We ran DFT-r2SCAN on ScTiN2 [I41/amd] and found that its formation energy from the elements is -2.04 eV per atom.

When amorphous Si36Ca35Al29 oxide is calculated with r2SCAN+rVV10 (remark: a learned potential made the glass; this method failed its lab check; its conductivities tend to be low), the Allen–Feldman thermal conductivity κ_AF at T = 100 K is 0.481 W/m·K, the Allen–Feldman thermal conductivity κ_AF at T = 150 K is 0.666 W/m·K, the Allen–Feldman thermal conductivity κ_AF at T = 200 K is 0.788 W/m·K, the Allen–Feldman thermal conductivity κ_AF at T = 250 K is 0.871 W/m·K, the Allen–Feldman thermal conductivity κ_AF at T = 400 K is 1.01 W/m·K and the Allen–Feldman thermal conductivity κ_AF at T = 500 K is 1.05 W/m·K.

When triclinic C₁₄H₂₀CoN₁₈S₂ [No. 2] is calculated with r2SCAN+rVV10, the G-modulus is 6.5 GPa, the elastic modulus is 16.9 GPa, the Poisson's coefficient ν is 0.30, the ρ is 1.65 g/cm³, the bulk modulus B is 11.8 GPa and the A^U is 2.1.

When monoclinic USm₂Ca₃P₆ [No. 12] is calculated with r2SCAN shifted to the HSE06 gap, the refractive index in the long-wavelength limit is 3.41, the electronic dielectric constant is 11.6, the n(589 nm) is 3.99, the birefringence Δn at long wavelengths is 0.224, the birefringence value (Δn) at λ = 589 nm is 0.863 and the energy at which direct absorption first reaches 1 per micrometre is 1.35 eV.

Experimentally, AlNi3 (Pm-3m) has a bulk modulus of 179.3 GPa (L1_2). When L12 AlNi₃ is calculated with LAK, the compression modulus is 173 GPa.

When Pt2Si on GaN(000-1) is calculated with DFT-r2SCAN, the interface energy is 1.43 J/m2.

We ran DFT-r2SCAN on rhombohedral Al₂ScCON (10-17) [No. 166] (remark: may be polar) and found that its surface formation energy is 2.09 J/m2.

We ran r2SCAN+rVV10 on rhombohedral InGeSe [No. 166] (T/K = 600) and found that its lattice thermal conductivity κ_L of an individual 100 nm crystallite along the a axis is 4.7 W/m·K, its κ_L along b in a single 100 nm grain is 4.7 W/m·K and its intragranular κ_lat along the c axis (grain size 100 nm) is 0.53 W/m·K.

When BST50(100) (I4mm) [perovskite (110)] on lanthanum tantalate (100) (P2₁/c) is calculated with r2SCAN+rVV10, the work of separation W_sep is 1.25 J/m2, the minimum distance across the interface d_min is 2.37 Å and the interfacial dipole shift is 0.38 eV.

When Ag2HgGeSe2S2 [Fmm2] is calculated with r2SCAN+rVV10, the 44 component of the elastic stiffness tensor in Voigt notation is 10.5 GPa, the 55 component of the elastic stiffness tensor in Voigt notation is 20.2 GPa and the 66 component of the elastic stiffness tensor in Voigt notation is 7.8 GPa.

We ran DFT-r2SCAN on tetragonal Sn₃NiSr [No. 107] and found that its G-modulus is 28.8 GPa, its elastic modulus is 75.4 GPa, its Poisson's coefficient ν is 0.31, its ρ is 6.80 g/cm³, its bulk modulus B is 65.1 GPa and its A^U is 0.07.

We ran DFT-HSE06 on NiAsS [Pca21] and found that its calculated band-gap energy is 0.00 eV.

When orthorhombic InPt₄Ti [No. 63] is calculated with DFT-r2SCAN, the first-neighbor distance r(Ti–Pt) is 2.70 Å, the first-neighbor distance r(Pt–In) is 2.72 Å and the d_NN(Pt–Pt) is 2.72 Å.

We ran DFT-r2SCAN on SrZn2Al6 [P4/mmm] and found that its unscreened free-carrier plasma energy ħω_p is 6.68 eV, its lowest bare plasma energy over all polarisations is 4.41 eV, its lowest plasmon energy ħω_pl is 13.71 eV, its −Re(ε)/Im(ε) at a wavelength of 633 nm is 0.48, its total solar absorptance of an opaque surface is 23 % and its daylight transmission at 10 nm thickness is 9 %.

When hexagonal Sn₂RhZr₆ [No. 189] is calculated with DFT-r2SCAN, the interband part of Im ε(ω) at a photon energy of 3 eV is 12 and the interband part of Im ε(ω) at a photon energy of 5 eV is 9.8.

When zinc-blende CuCl is calculated with the RPA on the rivals' mixture (on r2SCAN's orbitals), the RPA energy with respect to decomposition products is -35 meV per atom.